Computed values

- Cu3Au-type Pd3Pu, (1 1 1) slab, 7.0 Å film: DFT (PBEsol) electronic density of states near the Fermi level (within about 0.2 eV) 6.035 states/eV per atom
- Hf2TaTe6 (hafnium tantalum telluride) (space group C2/m): r2SCAN+rVV10 electronic density of states near the Fermi level (within about 0.2 eV) 0.418 states/eV per atom
- SbAuNiSn (space group P3m1): HSE06 hybrid DFT electronic density of states near the Fermi level (within about 0.2 eV) 0.322 states/eV per atom, mean Fermi speed 8.945 10⁵ m/s
- La-Pd-Zn compound LaPd4Zn (space group F-43m): DFT-LDA electronic density of states near the Fermi level (within about 0.2 eV) 0.408 states/eV per atom
- W-Rh compound WRh2 (space group Cmcm): r2SCAN meta-GGA electronic density of states near the Fermi level (within about 0.2 eV) 0.616 states/eV per atom
- ZnV2Ga4 (space group I4/mmm): PBEsol+SOC electronic density of states near the Fermi level (within about 0.2 eV) 0.487 states/eV per atom
- MnGaGe (manganese gallium germanide) (space group P4/nmm), -2.4% uniaxial strain along [100]: DFT-LDA electronic density of states near the Fermi level (within about 0.2 eV) 0.721 states/eV per atom, spin polarization around the Fermi energy -22.45 %, largest single-site spin moment (m_max) 2.034 μ_B; vs observed: unstrained MnGaGe (Cu2Sb type, P4/nmm): ordered moment = 1.66 μB (for Mn, M(I) site)
- AsS (space group P6_3/mmc): PBEsol+D3(BJ) electronic density of states near the Fermi level (within about 0.2 eV) 0.439 states/eV per atom, mean Fermi speed 9.285 10⁵ m/s